Calculated properties

With r2SCAN+rVV10, we obtain for Sn4BiTeSe2 [P2/m, #10] a real part of the dielectric function at 633 nm of -15 and an imaginary permittivity ε″ at 633 nm of 42.
With r2SCAN + SOC, we obtain for NaYF4 [P4/mmm] a valence-band spin-splitting energy of 0.00 meV, a valence-band spin-splitting strength αv of 0.00 eV Å, an energy separation of the spin-split conduction bands of 0.00 meV and a conduction-band spin-splitting coefficient α of 0.00 eV Å.
With r2SCAN with HSE06 band edges, we obtain for a sulfur monovacancy (V_S) in InS [Pnnm, #58] a transition level (2+/0) above Ev of 1.15 eV, a transition level (2+/0) below Ec of 1.05 eV, an acceptor ionization energy (0/-) of 1.71 eV, an acceptor level (0/-) below Ec of 0.49 eV, a double acceptor level (-/2-) above Ev of 1.92 eV and a double acceptor level (-/2-) below Ec of 0.28 eV.
With r2SCAN+rVV10, we obtain for Sr3Se2S [P-3m1] an electron effective mass for density of states calculations of 0.99 m_0, a conduction band effective density of states Nc at 300 K of 2.5e+19 cm^-3, an energy of the next conduction band above the lowest one of 1.61 eV, a hole effective mass of 0.88 m_0, a DOS effective mass m*_DOS (holes) of 1.4 m_0 and an effective valence band density of states (300 K) of 4.2e+19 cm^-3.
Calculations on ordered SnSe0.5S0.5 [P2_1/m, #11] with r2SCAN+rVV10 yield an E_exfol of 32.2 meV Å⁻², an E_exfoliation of 148 meV atom⁻¹ and a ΔV_vac across the monolayer of 0.01 eV.
With DFT (r2SCAN), we obtain for the Mössbauer hyperfine parameters of 99Ru in Zn5RuZr6 [Cmmm, #65] a Ru IS vs. Ru metal of 0.13 mm/s, a quadrupolar coupling constant at the Ru nucleus of 0.13 mm/s, an EFG Vzz (Ru) of 1.70 ×10²¹ V/m² and an EFG asymmetry (Ru) of 0.42.
Calculations on a (110) slab of CoIrHfSc [F-43m, #216] (slab thickness = 6.7 Å) with DFT (r2SCAN) yield a net magnetization of 0.15 μB per atom.
Calculations on CdZnSi2SbP3 [P1] (at 6 GPa) with DFT-PBEsol yield a lowest zone-center optical phonon frequency (negative if imaginary) of 51.91 cm-1.
With r2SCAN + SOC, we obtain for CB electrons in skutterudite CoAs3 [Im-3, #204] (remark: The undoped crystal's own electrons and holes change the coefficient by 10 μV/K or more up to 10¹⁹ per cm³ at 300 K, up to 10²⁰ at 600 K and up to 10²⁰ at 900 K, and the second set's often at heavier doping and lower temperature too. Those values, of which some even have their sign reversed, hang on the gap, and on giving electrons and holes the same relaxation time. r2SCAN usually makes a gap too narrow. HSE06 gives these bands a gap of 0.58 eV) a maximum S²σ/τ at 300 K of 28 ×10¹⁰ W/(m K² s), a maximum S²σ/τ at 600 K of 49 ×10¹⁰ W/(m K² s) and a maximum S²σ/τ at 900 K of 71 ×10¹⁰ W/(m K² s).
With HSE12+SOC, we obtain for Pb2HgZnO6 [R3, #146] a calculated Eg of 0.91 eV.
Calculations on MnNbP [P-62m, #189] with DFT (r2SCAN) yield an intraband plasma frequency of 2.44 eV, an RMS Fermi velocity of 2.66 ×10⁵ m/s, a resistivity–mean free path product (ρλ) of 23.6 ×10⁻¹⁶ Ω m², a min. plasma freq. of 2.21 eV, an ωp,max of 2.84 eV and a resistivity–mean free path product along the best axis of 17.6 ×10⁻¹⁶ Ω m².
With DFT-PBEsol, we obtain for L10 GaMn [P4/mmm, #123] a current-weighted MFP at 300 K of 8.7 nm and an unsigned degree of spin polarization of the electric current of 0.0 %.
Calculations on LiBiB2O6 [R-3, #148] with DFT (r2SCAN) yield a hull distance of 60 meV atom⁻¹, a cohesive energy of the solid of 5.29 eV per atom, a crystal density of 5.44 g cm⁻³ and a formation enthalpy with spin-orbit coupling of -1.912 eV per atom.
Calculations on a tungsten monovacancy (V_W) in ordered W0.5Mo0.5Se2 [P-6m2, #187] with hybrid DFT (HSE06) yield a donor level (+/0) above Ev of 0.11 eV, a donor ionization energy (+/0) of 1.31 eV, an acceptor ionization energy (0/-) of 0.61 eV, an acceptor level (0/-) below Ec of 0.81 eV, a double acceptor level (-/2-) above Ev of 1.22 eV and a double acceptor level (-/2-) below Ec of 0.20 eV.
With DFT (r2SCAN), we obtain for Ga2AuSc [P4/mmm, #123] an imaginary dielectric function ε2 (interband only) at 0.5 eV of 31, an imaginary dielectric function ε2 (interband only) at 0.75 eV of 40, an imaginary dielectric function ε2 (interband only) at 1 eV of 30, an imaginary dielectric function ε2 (interband only) at 1.25 eV of 26, an imaginary dielectric function ε2 (interband only) at 1.5 eV of 24 and an imaginary dielectric function ε2 (interband only) at 2 eV of 21.
With r2SCAN shifted to the HSE06 gap, we obtain for RuHgAg2F8 [P2/m, #10] a static index of refraction (electronic only) of 1.80, an ion-clamped dielectric constant of 3.22, an optical constant n at 589 nm of 1.89, a zero-frequency electronic birefringence Δn(0) of 0.178, a birefringence value (Δn) at λ = 589 nm of 0.262 and a direct absorption edge (α = 1 μm⁻¹) of 2.47 eV.
Calculations on Rb2SeCl4I2 [I4/m, #87] with r2SCAN+D4 yield a conduction-band effective mass of 0.40 m_0.
Calculations on rhombohedral barium titanate (11-20) with a cubic barium oxide (100) overlayer with r2SCAN+rVV10 yield an ideal work of separation (W_sep) of 0.588 J/m², a closest atomic contact across the interface of 2.56 Å and an interfacial dipole of -1.21 eV.
Calculations on ordered Ga0.4Al0.6P [R3m, #160] (1 GPa) with DFT (r2SCAN) (remark: without LO-TO splitting) yield a maximum zone-center phonon frequency (no LO-TO splitting) of 477 cm-1.
With r2SCAN+rVV10, we obtain for melt-quenched amorphous Ga17S33Te50 (remark: a learned potential made the glass) a mass per unit volume of 4.757 g cm⁻³, a Young's modulus (Y) of 24.493 GPa, a mean coordination of 2.577, an avg. bond length of 2.515 Å and an energy of formation of -0.224 eV per atom.
With r2SCAN+rVV10, we obtain for BaPbSn2Te4 [P2/m] a formation energy per atom of -0.74 eV per atom.
Calculations on ZnRb3H5 [I4/mcm, #140] with DFT (r2SCAN) yield a mean atomic volume of 19.8 Å³ per atom.
With hybrid DFT (HSE06), we obtain for ThSe2Cl2 [C2/m, #12] a calculated Eg of 1.90 eV.
With HSE06 + SOC, we obtain for p-type conduction in InZn3CuS5 [P1, #1] a maximum S²σ/τ at 300 K of 7.9 ×10¹⁰ W/(m K² s), a maximum S²σ/τ at 600 K of 20 ×10¹⁰ W/(m K² s) and a maximum S²σ/τ at 900 K of 28 ×10¹⁰ W/(m K² s).